{"compound": "Li4O5Se", "space_group": "No. 15", "method": "r²SCAN", "K_0 [GPa]": 75}
{"compound": "BaGa3Ir", "space_group": "No. 74", "method": "r²SCAN", "K_0 [GPa]": 85}
{"compound": "ZnAlON", "space_group": "Pmc21", "method": "r²SCAN", "K_0 [GPa]": 172}
{"compound": "CoYZn11", "space_group": "No. 12", "method": "r2SCAN+rVV10", "K_0 [GPa]": 103}
{"compound": "AgBa2PdSb2", "space_group": "No. 187", "method": "r2SCAN+rVV10", "K_0 [GPa]": 52}
{"compound": "Ba3CoN3", "space_group": "No. 176", "method": "r²SCAN", "K_0 [GPa]": 35}
{"compound": "CrSi4Ti", "space_group": "No. 22", "method": "r²SCAN", "K_0 [GPa]": 137}
{"compound": "Zr7N8", "space_group": "P-1", "method": "r²SCAN", "K_0 [GPa]": 234}
{"compound": "B2CaO6Y", "space_group": "No. 148", "method": "r²SCAN", "K_0 [GPa]": 102}
{"compound": "inverse spinel iron orthotitanate", "space_group": "No. 74", "observed": "Fe2TiO4 (spinel, Fd-3m): bulk modulus 147 GPa", "method": "vdW-DF-cx", "K_0 [GPa]": 173}
{"compound": "C7H9N2NaO6", "space_group": "No. 2", "method": "r2SCAN+rVV10", "K_0 [GPa]": 24}
{"compound": "Ge2In2Sr", "space_group": "No. 164", "method": "r²SCAN", "K_0 [GPa]": 48}